When Cr4PdC2P (I4/mcm) is calculated with DFT-PBE, the unit cell volume (32 atoms) is 331.2 Å³. We ran DFT-PBEsol on cubic titanium trifluoride and found that its conventional cell volume is 59.33 Å³, its number of formula units Z is 1 and its volume per atom is 14.83 Å³.